crystal, space group, functional, valence-band spin-splitting energy [meV], linear spin-splitting coefficient for holes [eV Å], SOC-induced conduction-band spin splitting [meV], spin-splitting strength α in the conduction band [eV Å]
RbCuSb₂Se₄·H₂O, "Pnma, #62", r²SCAN+SOC, 0.00, 0.00, 0.00, 0.00